1. tetragonal SnBeAu₂ [#123]: DFT (r2SCAN) density ρ 12.34 g/cm^3, energy relative to competing phases 157 meV atom⁻¹, E_coh per atom 3.45 eV per atom, density of states at the Fermi energy 0.31 per eV per atom
2. tetragonal Zr₂TiN₃ [#139]: DFT (r2SCAN) density of states N(E) averaged over approximately EF ± 0.2 eV 0.355 states/eV per atom, Drude plasma energy ħω_p averaged over directions 7.016 eV, in-plane Drude plasma frequency 8.007 eV, Drude plasma energy ħω_p along the c axis 4.411 eV, product of resistivity and electron mean free path, averaged over directions 7.945 10⁻¹⁶ Ω m², bulk resistivity × MFP, basal plane 6.307 10⁻¹⁶ Ω m²
3. Cs3CoS3 [P63/m]: DFT (r2SCAN) volume 41.1 Å^3/atom
4. rhombohedral MnAgBr₃ [#148]: r2SCAN+U+rVV10 magnetic moment per atom 0.00 μB/atom
5. orthorhombic WTiSi₄ (110) surface [#22], slab thickness = 6.1 Å: optB88-vdW work function φ 4.46 eV
6. orthorhombic HfLaO₂N [#46]: DFT (r2SCAN) magnetic moment per atom 0.00 μB/atom
7. orthorhombic Ni₃MgCa₂N₃ [#38]: a learned potential, at 300 K with vibrations, on a structure that the potential relaxed and DFT didn't finite-temperature volume V at room temperature (MLIP, vibrations included) 14.63 Å^3/atom
8. tetragonal B₂NAs [#115]: DFT (PBE) volume 9.7 Å^3/atom
9. KLuHf2O6 [Pmn21]: DFT (PBE) density ρ 8.38 g/cm^3, E_coh per atom 6.84 eV per atom
10. PtO₂, ultrathin sheet, untwisted bilayer, O over a subsurface O site of the other layer: SevenNet-0+D3(BJ) (machine-learned potential) adhesion energy between the two layers 0.371 J m⁻²
11. rhombohedral MnCoNi₂O₆ [#146]: r2SCAN+U calculated band gap 1.32 eV
12. fluorite CaF₂, 4 GPa: DFT (PBEsol) CBM effective mass 0.55 m_0